Sc5Se6 (C2/m)
functional: DFT-r2SCAN
spectral width of the transparent region above the lowest plasmon frequency: 0.00 eV
spectral width of the hyperbolic region: 0.00 eV
CIELAB chroma: 18
perceptual lightness L*: 43
red–green coordinate a*: -5
CIELAB b*: -17

YCCl (C2/m)
functional: DFT-r2SCAN
spectral width of the transparent region above the lowest plasmon frequency: 0.03 eV
spectral width of the hyperbolic region: 2.18 eV
CIELAB chroma: 17
perceptual lightness L*: 65
red–green coordinate a*: -2
CIELAB b*: 17